First-principles data

Calculations on the (001) surface of CuZn2InSe4 (I-42m) (ending in half a plane of Zn over 2 Se, from the bulk band edges) with HSE06 yield a surface electron affinity (EA) of 4.04 eV.
With r2SCAN, we obtain for a (100)-oriented TaSnScO6 surface (#102) (terminated by 3 O over ScSnTa, from the bulk band edges) a surface electron affinity (EA) of 4.97 eV.